DFT results

Task: estimate the r²SCAN+rVV10 result for Rb2PtCl4F2 (space group I4/mmm).
Answer: E_coh (SOC) 3.38 eV atom⁻¹

Task: estimate the DFT (r2SCAN) result for CrTa2O6 (space group P42/mnm).
Answer: E_coh (SOC) 6.79 eV atom⁻¹